First-principles data

Task: estimate the r²SCAN result for Rb3Cu2HgF9 (space group P-3m1).
Answer: net magnetic moment 2.00 μB per formula unit

Task: estimate the r²SCAN result for TlHf2ZrS6 (space group P-62m).
Answer: net magnetic moment 0.00 μB per formula unit